Computed values

AgInSSe (space group I2_12_12_1) by DFT (PBEsol) → cell volume (Z = 4) 407.5 Å³, volume per atom 25.47 Å³